| Crystal | Symmetry | Case | experimental value | Functional | Result |
|---|---|---|---|---|---|
| monoclinic NbTa₁₂O₃₃ | C2 | - | - | r2SCAN | bandgap calculated with spin–orbit coupling (SOC) 0.00 eV |
| In0.492Ga0.508P | F-43m | random alloy | In0.492Ga0.508P (alloy): band gap 1.81 eV (film, 298 K, direct, partially ordered, uncorrected PL peak energy, photoluminescence peak) | HSE06 | bandgap calculated with spin–orbit coupling (SOC) 1.95 eV; calculated Eg bowing factor 0.70 eV |
| VRuIr2 | Ama2 | - | - | r2SCAN | bandgap calculated with spin–orbit coupling (SOC) 0.00 eV |
| monoclinic Sn₆Te₃SeS₂ | C2/m | - | - | HSE06 | bandgap calculated with spin–orbit coupling (SOC) 0.08 eV |
| ZrNF | P21/c | temperature: 600, carriers: holes, doping: 19 | - | r2SCAN's bands with HSE06's correction to the gap (with spin-orbit coupling) | bandgap calculated with spin–orbit coupling (SOC) 3.29 eV |
| GaBi | Cmcm | - | - | HSE06 | bandgap calculated with spin–orbit coupling (SOC) 0.00 eV |
| tetragonal BiTiZr₂ | P4/mmm | - | - | r2SCAN | bandgap calculated with spin–orbit coupling (SOC) 0.00 eV |
| monoclinic Bi₂AuPtBa | P2₁/m | - | - | r2SCAN+rVV10 | bandgap calculated with spin–orbit coupling (SOC) 0.00 eV |